monoclinic Rb<sub>11</sub>O<sub>5</sub>I (C2/m, no. 12); r2SCAN+rVV10; shortest Rb–O distance: 2.60 angstrom; shortest Rb–I distance: 3.67 angstrom
CaWO4 (I41/a), +3% uniaxial strain along [001]; HSE06; min. optical phonon freq. at Γ (imag. as negative): 78.48 cm-1
MgCdTe2 (P-4m2), holes; HSE06 with spin–orbit coupling; maximum PF/τ at room temperature: 7.0 ×10¹⁰ W/(m K² s); maximum PF/τ at 600 K: 20 ×10¹⁰ W/(m K² s); maximum PF/τ at 900 K: 38 ×10¹⁰ W/(m K² s)
Zn2SiO4 (I-42d); CAM-B3LYP+SOC; calculated band gap: 7.94 eV [observed: Zn2SiO4 (willemite, R-3): band gap 5.4 eV]
LaNiAs2 (P4/nmm); r2SCAN; ρ<sub>calc</sub>: 7.05 g/cm3; energy relative to the most stable decomposition products: 71 meV atom⁻¹; cohesive energy E<sub>c</sub>: 4.58 eV per atom; density of states at the Fermi level: 0.83 per eV per atom
monoclinic Pb<sub>2</sub>TeBrCl (C2/m, no. 12); MS-B86bl; reciprocal of the direction-averaged inverse hole effective mass: 0.905 mₑ
orthorhombic Th<sub>2</sub>O(PO<sub>4</sub>)<sub>2</sub> (Cmce, no. 64), gadolinium-for-thorium substitution; r2SCAN with HSE06 band edges; number of unpaired electrons outside 4f shells in charge state +2: 1; number of unpaired electrons outside 4f shells in charge state +1: 0.00; number of unpaired electrons outside 4f shells in charge state 0: 1; number of unpaired electrons outside 4f shells in charge state -1: 0.00
orthorhombic BaSrCuGeSi<sub>2</sub> (Fmmm, no. 69); r2SCAN; electric field gradient (EFG) V<sub>zz</sub> at barium nuclei: 6.08 ×10²¹ V/m²; quadrupole asymmetry parameter for barium: 0.64; absolute value of eQV_zz/h at the barium nucleus: 34.7 MHz; highest nuclear quadrupole resonance frequency of barium: 18.5 MHz; electric field gradient (EFG) V<sub>zz</sub> at strontium nuclei: -1.48 ×10²¹ V/m²; quadrupole asymmetry parameter for strontium: 0.19
Li3LaBi2 (P-3m1), at 300 K; r2SCAN; median mean free path of heat-carrying phonons: 41 nm; median speed of heat-carrying phonons: 1.7 km s⁻¹; median lifetime of heat-carrying phonons: 23 ps
cubic LaY<sub>3</sub>O<sub>6</sub> (Ia-3, no. 206); r2SCAN; shear modulus: 59 GPa; Young's modulus: 156 GPa
tetragonal MgRh<sub>5</sub>P (P4/mmm, no. 123); SevenNet-l3i5 (machine-learned potential); E<sub>form</sub>: -0.42 eV per atom
monoclinic Ba<sub>3</sub>Pd<sub>4</sub>Zn<sub>2</sub> (C2/m, no. 12); r2SCAN; ε<sub>2</sub>^inter(0.5 eV): 60; ε<sub>2</sub>^inter(0.75 eV): 35; ε<sub>2</sub>^inter(1 eV): 23; ε<sub>2</sub>^inter(1.25 eV): 19; ε<sub>2</sub>^inter(1.5 eV): 13; ε<sub>2</sub>^inter(2 eV): 9.7
monoclinic Cu<sub>4</sub>NiSi<sub>2</sub>S<sub>7</sub> (C2, no. 5); PBEsol+DMFT; maximum PM-phase persistent d-shell moment: 0.787 Bohr magnetons; highest instantaneous on-site magnetic moment of the d electrons: 1.068 Bohr magnetons
tetragonal Nb<sub>4</sub>N<sub>5</sub> (I4/m, no. 87), calculated at 600 K; r2SCAN; upper cut-off frequency enclosing 50% of the integrated spectral thermal conductivity κ(ω): 94 cm-1; upper cut-off frequency enclosing 90% of the integrated spectral thermal conductivity κ(ω): 210 cm-1
trigonal Ca<sub>2</sub>Au<sub>6</sub>Sn (P-3m1, no. 164); r2SCAN; electric field gradient (EFG) V<sub>zz</sub> at calcium nuclei: -1.48 ×10²¹ V/m²; quadrupole asymmetry parameter for calcium: 0.00; absolute value of eQV_zz/h at the calcium nucleus: 1.46 MHz; highest nuclear quadrupole resonance frequency of calcium: 0.312 MHz; electric field gradient (EFG) V<sub>zz</sub> at tin nuclei: 1.44 ×10²¹ V/m²; quadrupole asymmetry parameter for tin: 0.00
monoclinic LiBa<sub>2</sub>AlS<sub>4</sub> (P2<sub>1</sub>/m, no. 11); HSE06; cell length a: 7.220 angstrom; unit-cell parameter b: 6.982 angstrom; unit cell dimension c: 8.231 angstrom; ρ<sub>calc</sub>: 3.647 g/cm3; mean distance to the closest neighbouring atom: 2.494 angstrom; conventional unit-cell parameter β: 106.5 °